Calculated properties

[r²SCAN] Sr3CaAu6Sn4 (space group R-3m): bulk modulus = 58 GPa